First-principles data

We ran GGA-PBEsol on hexagonal NbZn2 (P6/mmm, hexagonal) and found that its average DOS within approximately ±0.2 eV of the Fermi level is 0.373 states/eV per atom, its ⟨vF⟩ is 3.772 10⁵ m/s, its Voigt–Reuss–Hill shear modulus is 98.85 GPa, its Hill-averaged Young's modulus is 243.4 GPa, its elastic stiffness coefficient c11 is 280.0 GPa and its elastic stiffness coefficient c12 is 85.40 GPa.
We ran HSE on Ba2SrGa2 (P-3m1) and found that its average DOS within approximately ±0.2 eV of the Fermi level is 0.469 states/eV per atom, its Voigt–Reuss–Hill shear modulus is 9.30 GPa, its Hill-averaged Young's modulus is 23.69 GPa, its elastic stiffness coefficient c11 is 30.15 GPa, its elastic stiffness coefficient c12 is 16.17 GPa and its elastic stiffness coefficient c13 is 9.09 GPa.
We ran r2SCAN+rVV10 on trigonal MgYIr2Ga2 (P-3m1, trigonal) and found that its average DOS within approximately ±0.2 eV of the Fermi level is 0.240 states/eV per atom.
We ran mBEEF on tetragonal La2Pd4CuGa3 (P-4m2, tetragonal) and found that its average DOS within approximately ±0.2 eV of the Fermi level is 0.651 states/eV per atom.
We ran r²SCAN on monoclinic VMo2 (P2_1/m, monoclinic) and found that its average DOS within approximately ±0.2 eV of the Fermi level is 0.598 states/eV per atom.
We ran HSE on tetragonal W3Si2 (P4/mbm, tetragonal) (-2% isotropic strain within the (001) plane) and found that its average DOS within approximately ±0.2 eV of the Fermi level is 0.369 states/eV per atom and its half-trace of the in-plane stress tensor (compression negative) is -7.323 GPa.
When rhombohedral NaZr2BiTe2 (R-3m, rhombohedral) (under an applied pressure of 4.5 GPa) is calculated with r²SCAN, the average DOS within approximately ±0.2 eV of the Fermi level is 0.376 states/eV per atom.
We ran WC on the tetragonal Ce2Pd2Pb (100) surface (P4/mbm, tetragonal) (film 11.7 angstroms in thickness) and found that its average DOS within approximately ±0.2 eV of the Fermi level is 4.195 states/eV per atom.